DFT results

compound & space group & theory & remark & result \\
\hline
YNbSi & P4/nmm & DFT-r2SCAN & - & cell volume V 125.2 Å³; number of atoms in the cell 6 \\
Mg3BN3 & P4/mmm, No. 123 & PET-MAD-S 1.6 (machine-learned potential) & - & unit cell volume 74.88 Å³; number of formula units Z 1 \\
CdAl4O7 & C2/c & r²SCAN0 & - & volume of the unit cell (Z = 4) 574.1 Å³; volume per atom 11.96 Å³ \\
NaSH & P4/nmm & DFT (LDA) & - & cell volume (6 atoms) 100.2 Å³; volume per atom 16.70 Å³ \\
CdZnTe2 & Pmc2_1, No. 26 & SOGGA & - & unit cell volume 244.6 Å³; number of formula units Z 2 \\
Mn2VWO6 & P1, No. 1 & r²SCAN+U & - & volume of the conventional unit cell 113.2 Å³; number of atoms in the cell 10; volume per atom 11.32 Å³ \\
VCoB2 & Pnma, No. 62 & DFT-r2SCAN & - & conventional cell volume 135.8 Å³; number of formula units Z 4 \\
Li2ZrAs2 & P-3m1, No. 164 & DFT-HSE06 & - & cell volume V (5 atoms) 92.30 Å³ \\
Pr3Ni20Ge6 & Fm-3m, No. 225 & DFT-PBE & - & volume of the conventional unit cell 1619 Å³; number of atoms in the cell 116 \\
LaYAsSb & R3m, No. 160 & DFT-PBEsol & - & unit cell volume (hexagonal axes, 12 atoms) 341.3 Å³ \\
FeNiSb & P-62m, No. 189 & DFT-PBEsol & not the ground state & volume of the conventional unit cell (9 atoms) 130.8 Å³ \\
KH2N & P2_1/m, No. 11 & PET-MAD-S 1.6 (machine-learned potential) & - & unit cell volume 104.2 Å³; number of formula units Z 2 \\
NaLi3ZrSe4 & P-43m, No. 215 & PET-OMat-S+D3(BJ) (machine-learned potential) & - & unit cell volume 235.9 Å³; number of formula units Z 1 \\
CeTh2O4S2 & I4/mmm, No. 139 & DFT-r2SCAN & - & conventional cell volume (Z = 2) 294.5 Å³ \\
TiNiSi4 & R-3m, No. 166 & PET-OMAD-S (machine-learned potential) & - & cell volume V (hexagonal axes, Z = 3) 259.3 Å³ \\
Hf2B2Bi & P-6m2 & DFT-r2SCAN & - & volume of the unit cell 75.90 Å³; number of formula units Z 1; volume per atom 15.18 Å³ \\
Ca3SbIBr2 & P4/mmm, No. 123 & B1WC & - & conventional cell volume 231.0 Å³; number of atoms in the cell 7 \\
Pb2LaNbO6 & Pmm2, No. 25 & DFT-PBE & - & cell volume (Z = 1) 183.5 Å³ \\
Ga4AlInN4SbP & Cm, No. 8 & SOGGA & - & unit cell volume 358.4 Å³; number of atoms in the cell 24; volume per atom 14.93 Å³ \\
TbN & Fm-3m & DFT-r2SCAN & - & volume of the unit cell 119.8 Å³; number of atoms in the cell 8; volume per atom 14.97 Å³ \\
KLaHf2O6 & P4/mmm & DFT-r2SCAN & - & cell volume V 137.0 Å³; number of atoms in the cell 10 \\
V7Fe17Ga4Al4 & I4/mmm, No. 139 & DFT-r2SCAN & - & unit-cell volume 775.7 Å³; number of formula units Z 2; volume per atom 12.12 Å³ \\
BaCaTi2O6 & Amm2, No. 38 & DFT-PBE & - & volume of the unit cell 252.4 Å³; number of formula units Z 2 \\
MgZnK2F6 & Fm-3m & DFT-PBEsol & - & conventional cell volume 520.4 Å³; number of formula units Z 4 \\
YSc4Mg & P4/mmm, No. 123 & DFT-r2SCAN & - & unit-cell volume 155.3 Å³; number of atoms in the cell 6 \\
Ru2Co2CuAl5 & P4/mmm, No. 123 & DFT-PBEsol & - & unit cell volume (10 atoms) 124.2 Å³ \\
FeTaP2Br2 & P-6m2, No. 187 & PBE+D3(BJ) & - & cell volume (6 atoms) 108.4 Å³; volume per atom 18.07 Å³ \\
MoAlSb & I4mm, No. 107 & DFT-HSE06 & - & cell volume V (Z = 2) 100.8 Å³ \\
HgPd2Te3 & P-3m1, No. 164 & r²SCAN+rVV10 & - & cell volume (12 atoms) 293.6 Å³ \\
MgSnO3 & P4/mbm & MACE-MPA-0 (machine-learned potential) & - & cell volume 121.9 Å³; number of atoms in the cell 10 \\
Pd2Ni4ZnCd5 & I4/mmm & SevenNet-0 (machine-learned potential) & - & volume of the unit cell 370.3 Å³; number of formula units Z 2; volume per atom 15.43 Å³ \\
Na3TaSeS3 & Cm, No. 8 & SevenNet-0 (machine-learned potential) & - & volume of the conventional unit cell (Z = 2) 476.8 Å³ \\